Calculated properties

Task: estimate the GW (G0W0 from PBE) result for zinc-blende CdS [F-43m] (+2.4% uniaxial strain along [111]).
Answer: calculated band-gap energy 1.8 eV
When unstrained CdS (cubic, F-43m) is measured, the band gap is 2.41 eV.

Task: estimate the GGA-PBE result for ordered Ta₃Sn₀.₅Ge₀.₅ [Pm-3].
Answer: DOS within ~0.2 eV of EF 1.133 states/eV per atom